{"compound": "MgZrNi2Bi2", "space_group": "I-42d, No. 122", "method": "r2SCAN", "unit cell volume (Z = 4) [Å³]": 480.9}
{"compound": "La2S2HF", "space_group": "P-6m2, No. 187", "method": "r2SCAN", "unit-cell volume (Z = 1) [Å³]": 113.7, "volume per atom [Å³]": 18.96}